We ran hybrid DFT (HSE06) on Cd$_3$Se$_2$Te$_3$Zn$_2$ (R3m) and found that its lowest optical phonon at the zone centre (negative if imaginary) is 25.10 cm⁻¹.